[r2SCAN] cubic hafnium oxide in Fm-3m, #225: calculated bandgap = 4.32 eV; vs observed: HfO2 (monoclinic, P21/c): band gap 5.7 eV
[AM05] InAlPAs in P3m1, #156, -0.75% biaxial strain in the (0001) plane: calculated bandgap = 1.25 eV